Calculated properties

Compound & Symmetry & Functional & Result \\
\hline
tetragonal Sc$_{2}$Ba$_{3}$O$_{6}$ & I4/mmm & HSE06 & theoretical smallest direct gap 3.509 eV \\
c-boron nitride & - & HSE06+D3 & magnetic moment 0.00 μB per atom \\